Computed values

r²SCAN predicts that LaPtGe (space group P-6m2) has an unscreened free-carrier plasma energy ħω_p of 4.02 eV, a smallest principal Drude plasma energy ħω_p of 2.99 eV, a lowest plasmon energy ħω_pl of 13.23 eV, a negative of the ratio of the real to the imaginary part of the permittivity at 633 nm of 0.58, an αs (opaque sample) of 47 % and a visible light transmittance of a 10 nm film of 52 %. r²SCAN gives Au3ZnAl (space group Cmcm) an unscreened free-carrier plasma energy ħω_p of 8.08 eV, a negative of the ratio of the real to the imaginary part of the permittivity at 633 nm of 1.3, an αs (opaque sample) of 21 %, a visible light transmittance of a 10 nm film of 25 %, a width of the hyperbolic region of 0.00 eV and an average interband dielectric loss factor ε″ over the 800–2500 nm band of 36. r²SCAN gives Hf2O (space group Pnnm) an unscreened free-carrier plasma energy ħω_p of 3.17 eV, a smallest principal Drude plasma energy ħω_p of 2.45 eV, a lowest plasmon energy ħω_pl of 15.00 eV, an αs (opaque sample) of 52 %, a visible light transmittance of a 10 nm film of 33 % and a width of the hyperbolic region of 0.00 eV. r²SCAN gives NaGe6As6 (space group C2/m) an unscreened free-carrier plasma energy ħω_p of 2.50 eV, a smallest principal Drude plasma energy ħω_p of 1.74 eV, a lowest plasmon energy ħω_pl of 16.33 eV, an αs (opaque sample) of 65 %, a visible light transmittance of a 10 nm film of 45 % and a width of the hyperbolic region of 0.00 eV. r²SCAN gives Sc5MgNi4 (space group P4/mmm) an unscreened free-carrier plasma energy ħω_p of 5.16 eV, a smallest principal Drude plasma energy ħω_p of 4.82 eV, a lowest plasmon energy ħω_pl of 12.99 eV, a negative of the ratio of the real to the imaginary part of the permittivity at 633 nm of 0.07, an αs (opaque sample) of 41 % and a visible light transmittance of a 10 nm film of 42 %. r²SCAN predicts that Cu2AgZn6 (space group C2/m) has an unscreened free-carrier plasma energy ħω_p of 7.49 eV, a smallest principal Drude plasma energy ħω_p of 7.23 eV, a lowest plasmon energy ħω_pl of 12.21 eV, a negative of the ratio of the real to the imaginary part of the permittivity at 633 nm of 0.38, an αs (opaque sample) of 25 % and a visible light transmittance of a 10 nm film of 16 %. r²SCAN+rVV10 gives ScTe3 (space group Cmcm) an unscreened free-carrier plasma energy ħω_p of 6.12 eV, a smallest principal Drude plasma energy ħω_p of 0.63 eV, a lowest plasmon energy ħω_pl of 16.75 eV, a negative of the ratio of the real to the imaginary part of the permittivity at 633 nm of 0.06 and an αs (opaque sample) of 41 %. r²SCAN predicts that Y5Ni2Bi (space group I4/mcm) has an unscreened free-carrier plasma energy ħω_p of 1.94 eV, a smallest principal Drude plasma energy ħω_p of 1.88 eV, a lowest plasmon energy ħω_pl of 13.50 eV, a negative of the ratio of the real to the imaginary part of the permittivity at 633 nm of 0.14, an αs (opaque sample) of 46 % and a visible light transmittance of a 10 nm film of 34 %.